Calculated properties

According to TASK, n = 2 Ruddlesden–Popper Ba3Hf2S7 has a mean electron mass of 0.30 electron masses.